With r2SCAN, we obtain for LaBiIn2O6 (space group Pmn21) an average bond length from Bi to its 8 closest atoms of 2.615 angstrom.